[r2SCAN] tetragonal CdMgTe2 in I-42d: conventional cell volume = 551.9 Å³, number of formula units Z = 4
[r2SCAN] V4Fe5Ge in P4/mmm (remark: doubtful): conventional cell volume (Z = 1) = 125.4 Å³
[PBEsol] orthorhombic Zn2SnCuO4 in Pmm2: conventional cell volume = 109.7 Å³, number of atoms in the cell = 8
[r2SCAN+rVV10] tetragonal CaTl4Te3 in I4/mcm: conventional cell volume = 1017 Å³, number of formula units Z = 4
[r2SCAN+D4] rhombohedral Ge2ClF7 in R3m: conventional cell volume (hexagonal axes) = 547.2 Å³, number of atoms in the cell = 30, volume per atom = 18.24 Å³
[PBEsol] CrB-type scandium monosilicide: conventional cell volume (8 atoms) = 141.1 Å³, volume per atom = 17.63 Å³
[PET-OMat-S (machine-learned potential)] cubic RhBaSi in P213: conventional cell volume (12 atoms) = 297.8 Å³, volume per atom = 24.81 Å³
[LDA] cubic CdSn3S4 in Pm-3m: conventional cell volume = 177.1 Å³, number of formula units Z = 1
[r2SCAN+D4] NiAs-type barium oxide: conventional cell volume = 81.47 Å³, number of atoms in the cell = 4
[LDA] monoclinic Zn2SnPbTe4 in C2/m: conventional cell volume (16 atoms) = 423.0 Å³, volume per atom = 26.44 Å³
[rev-vdW-DF2] monoclinic Si6GeC2Sn3 in Cm: conventional cell volume (24 atoms) = 466.7 Å³
[r2SCAN] hexagonal AlAu2Ca in P63/mmc: conventional cell volume = 338.9 Å³, number of formula units Z = 4, volume per atom = 21.18 Å³